Simulation summary

## β-tellurium trioxide
r²SCAN+rVV10 results
unit cell volume (hexagonal axes): 271.5 Å³
number of atoms in the cell: 24

## NdRhIn5 in P4/mmm
r2SCAN results
unit cell volume (7 atoms): 164.4 Å³

## In5As4Sb in #160
PET-OMAD-S (machine-learned potential) results
conventional cell volume (hexagonal axes): 884.2 Å³
number of formula units Z: 3
volume per atom: 29.47 Å³

## IrAl4 in #65
r2SCAN results
unit cell volume: 163.4 Å³
number of formula units Z: 2

## PtIn2 in #225
PBE results
volume of the conventional unit cell: 270.1 Å³
number of formula units Z: 4

## dimolybdenum nitride in #59
mBEEF results
volume of the conventional unit cell (Z = 2): 70.68 Å³

## GaSn2Sb in #156
r²SCAN+rVV10 results
unit cell volume: 127.0 Å³
number of formula units Z: 1

## BaPtSn3 in #107
HISS+SOC results
cell volume: 265.2 Å³
number of atoms in the cell: 10

## TiCoRuSi in #216
r2SCAN results
volume of the unit cell (16 atoms): 201.4 Å³

## NiZnV2O7 in #5
PBE+U results
conventional cell volume: 614.2 Å³
number of atoms in the cell: 44

## Nb3CuAu2Zn6 in #65
r2SCAN results
cell volume: 366.6 Å³
number of atoms in the cell: 24

## RbKTe in #194
r2SCAN results
unit-cell volume (6 atoms): 239.5 Å³
volume per atom: 39.92 Å³

## ScCu2GaO4 in #164
MACE-MPA-0+D3(BJ) (machine-learned potential) results
conventional cell volume: 96.74 Å³
number of atoms in the cell: 8

## K2NaTlI4 in #10
rVV10 results
unit cell volume (Z = 1): 328.5 Å³
volume per atom: 41.07 Å³

## CaCdZn2Te4 in #121
r²SCAN+rVV10 results
cell volume (16 atoms): 531.8 Å³
volume per atom: 33.24 Å³

## layered LiRhO2 in R-3m
MACE-MPA-0 (machine-learned potential) results
unit cell volume (hexagonal axes, Z = 3): 117.4 Å³
volume per atom: 9.784 Å³

## Mg4Ni4RuRh3In4 in P-43m
r2SCAN results
unit cell volume: 240.0 Å³
number of atoms in the cell: 16

## KAgO2 in #15
r2SCAN results
volume of the unit cell (16 atoms): 314.5 Å³
volume per atom: 19.65 Å³

## YSbO2F2 in P-4m2
optB88-vdW results
volume of the unit cell: 84.46 Å³
number of formula units Z: 1

## anatase-type zirconia in #141
r2SCAN results
volume of the conventional unit cell: 172.3 Å³
number of formula units Z: 4
volume per atom: 14.36 Å³

## HfZr2Al in #123
r2SCAN results
volume of the unit cell: 82.81 Å³
number of formula units Z: 1

## Ba2MgS2Br2 in #139
PET-OMat-S+D3(BJ) (machine-learned potential) results
unit cell volume: 404.1 Å³
number of formula units Z: 2

## Cs2Li5SbTe2 in #139
HSE06+D3 results
cell volume V: 504.0 Å³
number of atoms in the cell: 20

## In2Hf2(Se2)(P2Se6)Se4 in #2
r²SCAN+rVV10 results
cell volume (Z = 2): 929.5 Å³

## SrCuSb2 in #129
r²SCAN+rVV10 results
cell volume: 207.2 Å³
number of formula units Z: 2

## Bi3AsO7 in #20
r2SCAN results
unit cell volume (44 atoms): 612.5 Å³
volume per atom: 13.92 Å³

## SrCa2Au4 in Immm
r2SCAN results
cell volume V (Z = 2): 357.3 Å³

## CeRhAs in #62
PBE results
cell volume (12 atoms): 243.4 Å³

## Ti3AuO in #221
r²SCAN+rVV10 results
cell volume V (5 atoms): 69.05 Å³
volume per atom: 13.81 Å³

## BaSrLuBiO6 in #7
r2SCAN results
cell volume V (20 atoms): 300.6 Å³

## Rb3AlH6 in #225
WC results
unit cell volume (40 atoms): 665.4 Å³
volume per atom: 16.63 Å³

## wurtzite LiF in P63mc
PET-MAD-S 1.6 (machine-learned potential) results
conventional cell volume (Z = 2): 39.52 Å³
volume per atom: 9.881 Å³